First-principles data

| crystal | space group | case | theory | remark | result |
|---|---|---|---|---|---|
| TiO2 | - | As migration by the interstitial mechanism, anatase, charge +5 | RPA+ on HSE06's orbitals | this method missed its lab check | migration barrier (in all three dimensions) 1.84 eV |
| ScGe2SbTe5 | P3m1 | at 2 GPa | DFT-HSE06 | - | mean electron effective mass 0.29 m_e |
| MnSmSi | P4/nmm, No. 129 | (001) face, outermost layer Sm, subsurface Si | DFT-r2SCAN | - | work function 2.57 eV |
| C13H14Co | Pc | - | DFT-HSE06 | - | computed band gap 2.36 eV |